Simulation summary

With r2SCAN shifted to the HSE06 gap, we obtain for AcMnO2S (Cmcm) a real part of the refractive index for E ∥ a at 589 nm of 2.28, an index of refraction along b at a wavelength of 589 nm of 2.18 and a refractive index for 589 nm light polarised parallel to the c-axis of 2.31.
Calculations on FeAg3F8 (P1) with r2SCAN+U shifted to the HSE06 gap yield an index of refraction at 589 nm almost perpendicular to the ab-plane of 0.53, a refractive index n at 8° from [100] (λ = 589 nm) of 0.86 and a n(589 nm, E nearly ⊥ ac) of 1.60.
Calculations on CsTlSiTe2S (C2/m) with r2SCAN+rVV10 shifted to the HSE06 gap yield an index of refraction along b at a wavelength of 589 nm of 2.64, a refractive index at 589 nm at 9° to the c axis of 2.75 and a refractive index (589 nm, nearly ⊥ bc plane) of 2.80.
With r²SCAN, we obtain for ZnMgSrBaSi2 (Pmm2) (superlattice with 1/1 periodicity) (remark: doubtful) a refractive index n (λ = 589 nm) of 4.656.
Calculations on Au2Ca6N3Cl (P-3m1) with r2SCAN shifted to the HSE06 gap yield a n⊥c (λ = 589 nm) of 3.70 and a refractive index for 589 nm light polarised parallel to the c-axis of 3.21.
With r2SCAN shifted to the HSE06 gap, we obtain for Li2Sr2AsP (P-6m2) a n⊥c (λ = 589 nm) of 2.94 and a refractive index for 589 nm light polarised parallel to the c-axis of 3.65.
With r2SCAN+rVV10 shifted to the HSE06 gap, we obtain for C9H13Ga (P-1) an index of refraction at 40° to the b-axis for a wavelength of 589 nm of 1.63, a refractive index n at 22° from [100] (λ = 589 nm) of 1.86 and a refractive index at 589 nm at 30° to the c axis of 1.89.
With r2SCAN+rVV10 shifted to the HSE06 gap, we obtain for Cs2ThTe3 (C2/m) a RI (λ = 589 nm, ⊥ ab plane) of 2.52, an index of refraction along b at a wavelength of 589 nm of 2.64 and a real part of the refractive index for E ∥ a at 589 nm of 2.65.
With r2SCAN shifted to the HSE06 gap, we obtain for Sr3La4O9 (R3) a n⊥c (λ = 589 nm) of 1.94 and a refractive index for 589 nm light polarised parallel to the c-axis of 1.92.
Calculations on VOHF (P212121) with r2SCAN+U shifted to the HSE06 gap yield a real part of the refractive index for E ∥ a at 589 nm of 1.71, an index of refraction along b at a wavelength of 589 nm of 1.71 and a refractive index for 589 nm light polarised parallel to the c-axis of 1.73.
With r2SCAN shifted to the HSE06 gap + SOC, we obtain for NaBiCd2Cl8 (P2/m) a refractive index at 589 nm at 35° to the c axis of 2.04, a refractive index n at 35° from [100] (λ = 589 nm) of 2.06 and an index of refraction along b at a wavelength of 589 nm of 2.07.
Calculations on VRb4S4 (P42/nmc) with r2SCAN+rVV10 shifted to the HSE06 gap yield a n⊥c (λ = 589 nm) of 2.06 and a refractive index for 589 nm light polarised parallel to the c-axis of 2.13.
Calculations on Tl4OF2 (I-42m) with r2SCAN+rVV10 shifted to the HSE06 gap yield a n⊥c (λ = 589 nm) of 3.32 and a refractive index for 589 nm light polarised parallel to the c-axis of 2.70.
With r2SCAN+rVV10 shifted to the HSE06 gap, we obtain for C10H9FN2O4 (P-1) an index of refraction at 26° to the b-axis for a wavelength of 589 nm of 1.54, a refractive index n at 21° from [100] (λ = 589 nm) of 1.92 and a refractive index at 589 nm at 37° to the c axis of 2.20.
With r2SCAN+rVV10 shifted to the HSE06 gap, we obtain for TcCs2Br5F (I4mm) a n⊥c (λ = 589 nm) of 2.07 and a refractive index for 589 nm light polarised parallel to the c-axis of 1.91.
Calculations on ReCa3H7 (P63/mmc) with r2SCAN shifted to the HSE06 gap yield a n⊥c (λ = 589 nm) of 2.23 and a refractive index for 589 nm light polarised parallel to the c-axis of 2.22.
Calculations on ThSrAs2 (R-3m) with r2SCAN+rVV10 shifted to the HSE06 gap yield a n⊥c (λ = 589 nm) of 3.63 and a refractive index for 589 nm light polarised parallel to the c-axis of 3.13.
Calculations on PdK4P2S8 (P-1) with r2SCAN+rVV10 shifted to the HSE06 gap yield an index of refraction at 30° to the b-axis for a wavelength of 589 nm of 2.06, a refractive index n at 22° from [100] (λ = 589 nm) of 2.08 and a refractive index at 589 nm at 40° to the c axis of 2.34.
With r2SCAN shifted to the HSE06 gap, we obtain for MgRbPO4 (Pnma) a real part of the refractive index for E ∥ a at 589 nm of 1.52, an index of refraction along b at a wavelength of 589 nm of 1.51 and a refractive index for 589 nm light polarised parallel to the c-axis of 1.51.
With r2SCAN shifted to the HSE06 gap, we obtain for Sc2CoIO8 (Cmmm) a real part of the refractive index for E ∥ a at 589 nm of 2.28, an index of refraction along b at a wavelength of 589 nm of 1.93 and a refractive index for 589 nm light polarised parallel to the c-axis of 2.13.
Calculations on Sn3BaO4 (P-62c) with r2SCAN shifted to the HSE06 gap yield a n⊥c (λ = 589 nm) of 2.46 and a refractive index for 589 nm light polarised parallel to the c-axis of 2.54.
With r2SCAN+rVV10 shifted to the HSE06 gap, we obtain for PmCs5O4 (Pmmn) a real part of the refractive index for E ∥ a at 589 nm of 1.90, an index of refraction along b at a wavelength of 589 nm of 1.86 and a refractive index for 589 nm light polarised parallel to the c-axis of 1.87.
With r2SCAN shifted to the HSE06 gap + SOC, we obtain for AuRbPo (Pmma) a real part of the refractive index for E ∥ a at 589 nm of 3.59, an index of refraction along b at a wavelength of 589 nm of 2.26 and a refractive index for 589 nm light polarised parallel to the c-axis of 5.15.
Calculations on KCd(CO3)F (P-6c2) with r2SCAN shifted to the HSE06 gap yield a n⊥c (λ = 589 nm) of 1.64 and a refractive index for 589 nm light polarised parallel to the c-axis of 1.52.
Calculations on CoKCl3 (P63/mmc) with r2SCAN+U shifted to the HSE06 gap yield a n⊥c (λ = 589 nm) of 1.72 and a refractive index for 589 nm light polarised parallel to the c-axis of 1.75.
Calculations on Ti3Mn3Te2O16 (Cm) with r2SCAN+U shifted to the HSE06 gap yield a refractive index at 589 nm at 20° to the c axis of 2.12, a refractive index n at 22° from [100] (λ = 589 nm) of 2.23 and an index of refraction at 5° to the b-axis for a wavelength of 589 nm of 2.34.
With r2SCAN+rVV10 shifted to the HSE06 gap, we obtain for Tl4Dy3BiS8 (R-3m) a n⊥c (λ = 589 nm) of 3.14 and a refractive index for 589 nm light polarised parallel to the c-axis of 3.20.
With r2SCAN+rVV10 shifted to the HSE06 gap, we obtain for AgLaSe2 (Pm) a refractive index at 589 nm at 19° to the c axis of 3.25, an index of refraction along b at a wavelength of 589 nm of 3.28 and a refractive index n at 33° from [100] (λ = 589 nm) of 3.47.
With r2SCAN shifted to the HSE06 gap, we obtain for Cu2NaK3F9 (P-3m1) a n⊥c (λ = 589 nm) of 1.88 and a refractive index for 589 nm light polarised parallel to the c-axis of 1.76.
Calculations on CsAlBP2O9H (P21/c) with r2SCAN shifted to the HSE06 gap yield an index of refraction along b at a wavelength of 589 nm of 1.58, a refractive index n at 51° from [100] (λ = 589 nm) of 1.58 and a refractive index at 589 nm at 36° to the c axis of 1.59.
With r2SCAN shifted to the HSE06 gap, we obtain for RuSrO3 (Cmcm) a real part of the refractive index for E ∥ a at 589 nm of 3.00, an index of refraction along b at a wavelength of 589 nm of 2.35 and a refractive index for 589 nm light polarised parallel to the c-axis of 3.45.
With r2SCAN shifted to the HSE06 gap, we obtain for PdAg2CaF6 (C2/m) a refractive index at 589 nm at 16° to the c axis of 1.74, an index of refraction along b at a wavelength of 589 nm of 1.77 and a refractive index n at 27° from [100] (λ = 589 nm) of 1.82.